| Compound | Symmetry | Functional | Result |
|---|---|---|---|
| CoPtGeSi | Pmn2₁, no. 31 | MACE-MPA-0 (machine-learned potential) | cell volume V (Z = 2) 114.3 Å³ |
| InAlSe3 | R3m | SevenNet-l3i5+D3(BJ) (machine-learned potential) | unit cell volume (hexagonal axes, 15 atoms) 379.5 Å³; volume per atom 25.30 Å³ |
| AuAg₄In | Cmmm, no. 65 | HSEsol | unit-cell volume (12 atoms) 209.9 Å³; volume per atom 17.49 Å³ |
| ZrVAs | I4/mmm | GGA-PBEsol | unit cell volume (12 atoms) 194.4 Å³ |
| Sc₂VO₄ | P1̄, no. 2 | r²SCAN | unit cell volume 236.5 Å³; number of formula units Z 3; volume per atom 11.26 Å³ |
| Fe5Sn2As | Pbam | GGA-PBE | volume of the conventional unit cell 230.6 Å³; number of atoms in the cell 16; volume per atom 14.41 Å³ |
| HfZrRu2H6 | Amm2 | r²SCAN | cell volume 174.4 Å³; number of formula units Z 2 |
| lithium metaborate | P2₁/c, no. 14 | RPBE | unit-cell volume (16 atoms) 167.2 Å³ |
| As | Pm-3m | r²SCAN | cell volume V 19.82 Å³; number of atoms in the cell 1 |
| rock-salt CdTe | Fm-3m | TPSS | conventional cell volume (Z = 4) 226.5 Å³ |
| CaCo2O4 | P2/m | r2SCAN+rVV10 | unit cell volume (7 atoms) 73.36 Å³ |
| Ba₃Sr | I4/mmm, no. 139 | r2SCAN+SOC | unit cell volume 516.4 Å³; number of formula units Z 2 |
| AlInTeS₅ | P1, no. 1 | GGA-PBEsol | conventional cell volume 202.0 Å³; number of formula units Z 1 |
| magnesium silicon nitride | P3m1, no. 156 | GGA-PBEsol | unit cell volume (Z = 1) 43.47 Å³; volume per atom 10.87 Å³ |
| Sr₃Rh₂S₇ | I4/mmm, no. 139 | PET-OMat-S (machine-learned potential) | cell volume (24 atoms) 522.7 Å³; volume per atom 21.78 Å³ |
| Nb₃V₂Cr | P2/m, no. 10 | vdW-DF2 | volume of the conventional unit cell (Z = 1) 98.12 Å³ |
| Ni5Ge2Si3 | P2/m | MACE-MPA-0 (machine-learned potential) | unit cell volume 124.5 Å³; number of atoms in the cell 10; volume per atom 12.45 Å³ |
| MnZnCo₄S₈ | F4̄3m, no. 216 | PET-OMat-S (machine-learned potential) | cell volume 894.8 Å³; number of formula units Z 4 |
| CsNa₃ | P4/mmm, no. 123 | GGA-PBE | unit cell volume 213.3 Å³; number of formula units Z 1 |
| K₂TeCl₄I₂ | I4/mmm, no. 139 | PET-OMat-S (machine-learned potential) | conventional cell volume (18 atoms) 658.2 Å³; volume per atom 36.57 Å³ |
| Se | C2/m | DFT-LDA | volume of the unit cell 128.8 Å³; number of atoms in the cell 6 |
| chalcopyrite CuGaSe2 | I-42d | PET-OMat-S (machine-learned potential) | unit cell volume (Z = 4) 361.9 Å³ |
| Mg₂AgAu₃Cu₁₀ | Cm, no. 8 | PET-MAD-S 1.6 (machine-learned potential) | unit cell volume 454.6 Å³; number of atoms in the cell 32 |
| hexagonal WSi2 | P6222 | GGA-PBEsol | volume of the conventional unit cell 119.7 Å³; number of formula units Z 3 |